Calculated properties

Mo2WS9 (P-3m1) by PBEsol => unit cell volume (Z = 1) 298.5 Å³
Ta3GeSi5 (C2) by PBEsol => volume of the conventional unit cell (18 atoms) 262.2 Å³
Pb2CdSnTe4 (P2/m) by r2SCAN => volume of the unit cell 259.3 Å³, number of formula units Z 1, volume per atom 32.41 Å³
yttrium aluminum carbide YAlC (Cmcm) by r2SCAN => unit cell volume 196.7 Å³, number of atoms in the cell 12, volume per atom 16.39 Å³
HfO2 (hafnium(IV) oxide) (Pca21) by optPBE-vdW => unit cell volume (Z = 4) 135.7 Å³, volume per atom 11.31 Å³
MgAl2Se4 (P-3m1) by HSEsol => unit cell volume 651.8 Å³, number of atoms in the cell 28, volume per atom 23.28 Å³
Zr-Au-Al compound ZrAuAl (F-43m) by r2SCAN (remark: doubtful: two programs disagree under PBEsol) => cell volume V (Z = 4) 248.9 Å³
LaRhSi2 (Cmcm) by r2SCAN+rVV10 => unit cell volume 306.7 Å³, number of atoms in the cell 16
GeSi3C4 (Pm) by GFN1-xTB (tight binding) => conventional cell volume (8 atoms) 120.3 Å³
tantalum vanadium oxide TaVO5 (Pmm2) by PBEsol => conventional cell volume (14 atoms) 180.5 Å³
MgIn2S4 (Imma) by PBE+D3 => unit-cell volume (28 atoms) 617.4 Å³, volume per atom 22.05 Å³
GaB2P3 (P3m1) by PBEsol => volume of the conventional unit cell 168.8 Å³, number of formula units Z 2